First-principles data

Crystal	Space group	Case	Method	Result
CsAgCl2	I-4m2	-	the Bethe-Salpeter equation (on r2SCAN's bands)	lowest singlet exciton binding energy from the Bethe–Salpeter equation 0.977 eV; energy of the first bright exciton relative to the lowest singlet exciton 0.000 meV; energy difference ΔE between the first non-dark singlet state and the lowest singlet state 0.000 meV; total oscillator strength of the lowest bright exciton 1.55 per nm³; f$_{osc}$ (first bright exciton, optimal polarization) 2.3 per nm³; energy of the lowest singlet exciton relative to the lowest triplet 272.5 meV
SnP$_{2}$S$_{6}$	#146	-	the Bethe-Salpeter equation (on r2SCAN's bands)	lowest singlet exciton binding energy from the Bethe–Salpeter equation 0.384 eV; energy of the lowest singlet exciton relative to the lowest triplet 71.9 meV
magnesium chromium oxide MgCr$_{2}$O$_{7}$	#148	-	the Bethe-Salpeter equation (on r2SCAN's bands)	lowest singlet exciton binding energy from the Bethe–Salpeter equation 2.458 eV; energy of the first bright exciton relative to the lowest singlet exciton 465 meV; total oscillator strength of the lowest bright exciton 0.19 per nm³; energy of the lowest singlet exciton relative to the lowest triplet 464.3 meV
B28N28Zn	P321	gap: G0W0	the Bethe-Salpeter equation (on r2SCAN's bands)	lowest singlet exciton binding energy from the Bethe–Salpeter equation 1.222 eV; energy of the first bright exciton relative to the lowest singlet exciton 0.000 meV; energy difference ΔE between the first non-dark singlet state and the lowest singlet state 0.000 meV; total oscillator strength of the lowest bright exciton 1.58 per nm³; f$_{osc}$ (first bright exciton, optimal polarization) 2.4 per nm³; energy of the lowest singlet exciton relative to the lowest triplet 1792.6 meV
barium gold fluoride Ba$_{3}$Au$_{2}$F$_{4}$	#139	-	the Bethe-Salpeter equation (on r2SCAN's bands)	lowest singlet exciton binding energy from the Bethe–Salpeter equation 0.391 eV; energy of the first bright exciton relative to the lowest singlet exciton 0.000 meV; energy difference ΔE between the first non-dark singlet state and the lowest singlet state 0.000 meV; total oscillator strength of the lowest bright exciton 3.38 per nm³; f$_{osc}$ (first bright exciton, optimal polarization) 5.1 per nm³; energy of the lowest singlet exciton relative to the lowest triplet 236.4 meV
AgNO$_{3}$	#161	-	the Bethe-Salpeter equation (on r2SCAN's bands)	lowest singlet exciton binding energy from the Bethe–Salpeter equation 1.500 eV; energy of the first bright exciton relative to the lowest singlet exciton 474 meV; total oscillator strength of the lowest bright exciton 0.14 per nm³; energy of the lowest singlet exciton relative to the lowest triplet 326.3 meV
SrCa(SO$_{4}$)$_{2}$	#38	gap: HSE06	the Bethe-Salpeter equation (on r2SCAN's bands)	lowest singlet exciton binding energy from the Bethe–Salpeter equation 1.388 eV; energy of the first bright exciton relative to the lowest singlet exciton 100 meV; total oscillator strength of the lowest bright exciton 0.33 per nm³; f$_{osc}$ (first bright exciton, optimal polarization) 1.0 per nm³; energy of the lowest singlet exciton relative to the lowest triplet 401.3 meV
BiBr2Cl	C2/m	-	the Bethe-Salpeter equation (on r2SCAN's bands)	lowest singlet exciton binding energy from the Bethe–Salpeter equation 0.818 eV; energy of the first bright exciton relative to the lowest singlet exciton 326 meV; total oscillator strength of the lowest bright exciton 0.16 per nm³; f$_{osc}$ (first bright exciton, optimal polarization) 0.5 per nm³; energy of the lowest singlet exciton relative to the lowest triplet 193.9 meV
NaNH$_{2}$	#15	-	the Bethe-Salpeter equation (on r2SCAN's bands)	lowest singlet exciton binding energy from the Bethe–Salpeter equation 0.734 eV; energy of the first bright exciton relative to the lowest singlet exciton 0.000 meV; total oscillator strength of the lowest bright exciton 2.01 per nm³; f$_{osc}$ (first bright exciton, optimal polarization) 6.0 per nm³; energy of the lowest singlet exciton relative to the lowest triplet 186.1 meV
KClO$_{3}$	#160	gap: G0W0	the Bethe-Salpeter equation (on r2SCAN's bands)	lowest singlet exciton binding energy from the Bethe–Salpeter equation 2.947 eV; energy of the first bright exciton relative to the lowest singlet exciton 0.000 meV; total oscillator strength of the lowest bright exciton 0.39 per nm³; energy of the lowest singlet exciton relative to the lowest triplet 1099.6 meV
L-SbOF	-	-	the Bethe-Salpeter equation (on r2SCAN's bands)	lowest singlet exciton binding energy from the Bethe–Salpeter equation 0.491 eV; energy of the first bright exciton relative to the lowest singlet exciton 34 meV; energy difference ΔE between the first non-dark singlet state and the lowest singlet state 34 meV; energy of the lowest singlet exciton relative to the lowest triplet 539.2 meV
K$_{2}$SbAsSe$_{4}$	#5	-	the Bethe-Salpeter equation (on r2SCAN's bands)	lowest singlet exciton binding energy from the Bethe–Salpeter equation 0.242 eV; energy of the first bright exciton relative to the lowest singlet exciton 34 meV; energy difference ΔE between the first non-dark singlet state and the lowest singlet state 0.000 meV; total oscillator strength of the lowest bright exciton 0.41 per nm³; f$_{osc}$ (first bright exciton, optimal polarization) 1.2 per nm³; energy of the lowest singlet exciton relative to the lowest triplet 103.2 meV
TlBiF4	C2/m	-	the Bethe-Salpeter equation (on r2SCAN's bands)	lowest singlet exciton binding energy from the Bethe–Salpeter equation 0.750 eV; energy of the lowest singlet exciton relative to the lowest triplet 494.3 meV
CsBiO2	C2/c	-	the Bethe-Salpeter equation (on r2SCAN's bands)	lowest singlet exciton binding energy from the Bethe–Salpeter equation 0.808 eV; energy of the first bright exciton relative to the lowest singlet exciton 436 meV; total oscillator strength of the lowest bright exciton 0.15 per nm³; f$_{osc}$ (first bright exciton, optimal polarization) 0.4 per nm³; energy of the lowest singlet exciton relative to the lowest triplet 260.6 meV
tetragonal BaF4Sn	-	-	the Bethe-Salpeter equation (on r2SCAN's bands)	lowest singlet exciton binding energy from the Bethe–Salpeter equation 0.938 eV; energy of the first bright exciton relative to the lowest singlet exciton 0.000 meV; total oscillator strength of the lowest bright exciton 6.46 per nm³; f$_{osc}$ (first bright exciton, optimal polarization) 9.7 per nm³; energy of the lowest singlet exciton relative to the lowest triplet 594.7 meV
CdBrCl	#62	-	the Bethe-Salpeter equation (on r2SCAN's bands)	lowest singlet exciton binding energy from the Bethe–Salpeter equation 0.412 eV; energy of the first bright exciton relative to the lowest singlet exciton 70 meV; total oscillator strength of the lowest bright exciton 0.59 per nm³; f$_{osc}$ (first bright exciton, optimal polarization) 1.8 per nm³
Li$_{5}$ON	#160	-	the Bethe-Salpeter equation (on r2SCAN's bands)	lowest singlet exciton binding energy from the Bethe–Salpeter equation 0.338 eV; energy of the first bright exciton relative to the lowest singlet exciton 0.000 meV; total oscillator strength of the lowest bright exciton 0.75 per nm³; f$_{osc}$ (first bright exciton, optimal polarization) 1.1 per nm³; energy of the lowest singlet exciton relative to the lowest triplet 52.3 meV
KSiBO$_{4}$	#33	gap: G0W0	the Bethe-Salpeter equation (on r2SCAN's bands)	lowest singlet exciton binding energy from the Bethe–Salpeter equation 0.930 eV; energy difference ΔE between the first non-dark singlet state and the lowest singlet state 448 meV; energy of the lowest singlet exciton relative to the lowest triplet 80.6 meV
Rb2ZnCl4	Pnma	-	the Bethe-Salpeter equation (on r2SCAN's bands)	lowest singlet exciton binding energy from the Bethe–Salpeter equation 1.024 eV; energy of the first bright exciton relative to the lowest singlet exciton 0.000 meV; energy difference ΔE between the first non-dark singlet state and the lowest singlet state 0.000 meV; total oscillator strength of the lowest bright exciton 1.53 per nm³; f$_{osc}$ (first bright exciton, optimal polarization) 4.6 per nm³; energy of the lowest singlet exciton relative to the lowest triplet 387.1 meV
NaPF$_{6}$	#146	gap: HSE06	the Bethe-Salpeter equation (on r2SCAN's bands)	lowest singlet exciton binding energy from the Bethe–Salpeter equation 2.833 eV; energy of the first bright exciton relative to the lowest singlet exciton 930 meV; total oscillator strength of the lowest bright exciton 0.33 per nm³; energy of the lowest singlet exciton relative to the lowest triplet 337.8 meV
dolomite-type BaTi(BO$_{3}$)$_{2}$	-	-	the Bethe-Salpeter equation (on r2SCAN's bands)	lowest singlet exciton binding energy from the Bethe–Salpeter equation 1.161 eV; energy of the first bright exciton relative to the lowest singlet exciton 488 meV; energy difference ΔE between the first non-dark singlet state and the lowest singlet state 488 meV; total oscillator strength of the lowest bright exciton 0.20 per nm³; f$_{osc}$ (first bright exciton, optimal polarization) 0.3 per nm³; energy of the lowest singlet exciton relative to the lowest triplet 48.0 meV
GeSiO$_{4}$	#148	gap: G0W0	the Bethe-Salpeter equation (on r2SCAN's bands)	lowest singlet exciton binding energy from the Bethe–Salpeter equation 2.008 eV; energy of the first bright exciton relative to the lowest singlet exciton 569 meV; energy difference ΔE between the first non-dark singlet state and the lowest singlet state 497 meV; total oscillator strength of the lowest bright exciton 0.12 per nm³; f$_{osc}$ (first bright exciton, optimal polarization) 0.3 per nm³; energy of the lowest singlet exciton relative to the lowest triplet 340.9 meV
dolomite-type SrMg(CO$_{3}$)$_{2}$	-	-	the Bethe-Salpeter equation (on r2SCAN's bands)	lowest singlet exciton binding energy from the Bethe–Salpeter equation 3.249 eV; energy of the first bright exciton relative to the lowest singlet exciton 1521 meV; total oscillator strength of the lowest bright exciton 0.37 per nm³; f$_{osc}$ (first bright exciton, optimal polarization) 0.6 per nm³; energy of the lowest singlet exciton relative to the lowest triplet 300.0 meV
Sr$_{3}$O$_{2}$(CN$_{2}$)	#164	-	the Bethe-Salpeter equation (on r2SCAN's bands)	lowest singlet exciton binding energy from the Bethe–Salpeter equation 0.739 eV